We ran r2SCAN+rVV10 on UVO₅ (space group No. 28) and found that its unit cell volume is 182.8 Å³ and its number of atoms in the cell is 14.

We ran MACE-MPA-0 (machine-learned potential) on Nb3Pt4 (space group I4/mmm) and found that its unit cell volume is 235.7 Å³, its number of atoms in the cell is 14 and its volume per atom is 16.84 Å³.